Computed values

1. Rb2ScNpTe4 [P2/m]: r2SCAN+rVV10 shifted to the HSE06 gap refractive index at 589 nm normal to the ab plane 2.64, refractive index n_b at 589 nm 3.51, n_a(589 nm) 3.42
2. Mn2FeV3(PO4)6 [P1]: r2SCAN+U shifted to the HSE06 gap refractive index (589 nm, 27° from c) 1.52, refractive index at 589 nm for light polarized at 57° to b 1.75, index of refraction at 25° to the a-axis for a wavelength of 589 nm 1.91
3. C16H14O2S [P-1]: r2SCAN+rVV10 shifted to the HSE06 gap refractive index n_b at 589 nm 1.60, index of refraction at 35° to the a-axis for a wavelength of 589 nm 2.00, refractive index (589 nm, 28° from c) 3.11
4. Rb2PoI6 [I4/m, tetragonal]: r2SCAN+rVV10 shifted to the HSE06 gap ordinary index n_o at 589 nm (E ⊥ c) 2.80, refractive index n_c at 589 nm 2.67
5. Tl2TmNpSe4 [P2/m]: r2SCAN+rVV10 shifted to the HSE06 gap refractive index n_b at 589 nm 2.63, refractive index at 589 nm normal to the ab plane 2.94, n_a(589 nm) 3.11
6. Cu2CsSbCl6 [R-3, rhombohedral]: r2SCAN+rVV10 shifted to the HSE06 gap ordinary index n_o at 589 nm (E ⊥ c) 2.02, refractive index n_c at 589 nm 1.85
7. Ir2TiZrAs2 [Pm, monoclinic]: r2SCAN shifted to the HSE06 gap refractive index n_c at 589 nm 4.62, refractive index n_b at 589 nm 4.63, refractive index at 589 nm normal to the bc plane 4.66
8. MnF4 [Pnma]: r2SCAN+U+rVV10 shifted to the HSE06 gap n_a(589 nm) 1.67, refractive index n_b at 589 nm 1.77, refractive index n_c at 589 nm 1.73